{"formula": "Fe5 Ir1", "sg": "Cmmm", "xc": "SevenNet-0 (machine-learned potential)", "unit cell volume [Å³]": 144.9, "number of formula units Z": 2}